Calculated properties

Calculations on Sc4TaRu5 (space group #166) (spin-orbit: if heavy) with the Boltzmann equation for a metal (on r²SCAN's electron-phonon coupling, with PBEsol's spin-orbit correction) yield a ρph(300 K) from r2SCAN with any SOC correction of 7.60 micro-ohm cm, a smallest principal value of the phonon-limited resistivity tensor at 300 K of 7.57 micro-ohm cm, a resistivity anisotropy ρ_max/ρ_min of 1.01, an electronic mean free path ℓ at T = 300 K from r²SCAN, with any spin–orbit coupling correction included of 15.3 nm, a Drude relaxation time at 300 K (r2SCAN, with any spin-orbit correction) of 20.7 fs and a line resistivity at 8 nm linewidth and 300 K (square cross-section, r2SCAN with any spin-orbit coupling correction) of 20.5 micro-ohm cm.